Computed values

Calculations on zincblende cadmium(II) telluride with Stillinger-Weber (force field) yield a unit cell volume (Z = 4) of 275.4 Å³. Calculations on Mg1 N2 Zn2 [P3̄m1, No. 164] with PET-OMat-S (machine-learned potential) yield a unit cell volume of 56.25 Å³ and a number of atoms in the cell of 5. With MACE-MPA-0 (machine-learned potential), we obtain for Fe3Co5 [Pm] (remark: doubtful) a unit cell volume of 91.89 Å³ and a number of atoms in the cell of 8. Calculations on Fe1 Ir1 O6 Sr2 [I4/mmm, No. 139] with r2SCAN yield a unit cell volume (Z = 4) of 486.4 Å³ and a volume per atom of 12.16 Å³. Calculations on B2 Ta1 W2 [P4/mbm, No. 127] with r2SCAN yield a unit cell volume of 118.2 Å³ and a number of atoms in the cell of 10. With PET-OMAD-S (machine-learned potential), we obtain for Al7 As3 P4 [Cm, No. 8] a unit cell volume (28 atoms) of 600.6 Å³. Calculations on Co5CuSn2 [Pmm2] with PBEsol yield a unit cell volume of 100.5 Å³ and a number of atoms in the cell of 8. With r2SCAN, we obtain for Cd1 Cu1 Mg1 Pb1 Te4 [P2/m, No. 10] a unit cell volume (Z = 1) of 229.5 Å³ and a volume per atom of 28.68 Å³.